First-principles data

Ca₂C₂H (space group C2/c, #15) was studied in r²SCAN, where its cell volume V equals 343.6 Å³ and its number of atoms in the cell equals 20. InSbPAs (space group Pmm2, #25) was studied in GGA-PBE, where its volume of the conventional unit cell equals 97.81 Å³ and its number of atoms in the cell equals 4. Within r2SCAN+rVV10, LiSrAl₂ (space group Cmcm, #63) is found to have a volume of the conventional unit cell of 378.1 Å³ and a number of formula units Z of 4. Within r²SCAN, WNbRuNi (space group Pmmm) is found to have a cell volume of 57.39 Å³, a number of atoms in the cell of 4 and a volume per atom of 14.35 Å³. Within GGA-PBEsol, W₂MoO₉ (space group P4/mmm, #123) is found to have a cell volume (Z = 1) of 164.9 Å³. Within r2SCAN+rVV10, Sn₂(BF₄)ClF₂ (space group C2/m, #12) is found to have a unit-cell volume (40 atoms) of 642.4 Å³. MgRu₄Sn₃ (space group I4/mmm, #139) was studied in r²SCAN, where its unit cell volume (Z = 2) equals 255.0 Å³ and its volume per atom equals 15.94 Å³. Cu₂CoSn (space group F4̄3m, #216) was studied in BEEF-vdW, where its cell volume (Z = 4) equals 224.6 Å³. Within PET-OMat-S (machine-learned potential), TaMoO4 (space group P-421m) (remark: doubtful: it relaxed to a cell whose proportions differ from the given one's by over 8%) is found to have a cell volume V (12 atoms) of 149.1 Å³. BaPdO₃ (space group Pm3̄m, #221) was studied in r²SCAN, where its volume of the unit cell equals 66.56 Å³, its number of atoms in the cell equals 5 and its volume per atom equals 13.31 Å³. Within r2SCAN+rVV10, NiPTe (space group Pbcn, #60) is found to have a conventional cell volume (24 atoms) of 451.2 Å³. Ta₂Re₄W (space group C2/m, #12) was studied in r2SCAN-L, where its cell volume V (Z = 2) equals 222.6 Å³. Mg5SSeTe3 (space group R3m) was studied in GGA-PBEsol, where its cell volume V (hexagonal axes) equals 885.0 Å³ and its number of atoms in the cell equals 30. ZrCl₂ (space group Fmm2, #42) was studied in PET-OMAD-S+D3(BJ) (machine-learned potential), where its unit cell volume (Z = 4) equals 243.4 Å³. Within DFT-LDA, ScAgGa (space group P6̄m2, #187) is found to have a unit cell volume of 51.61 Å³ and a number of formula units Z of 1. Sr₂AgZn₂V₃O₁₂ (space group I4₁/acd, #142) was studied in r²SCAN, where its cell volume equals 2042 Å³ and its number of formula units Z equals 8.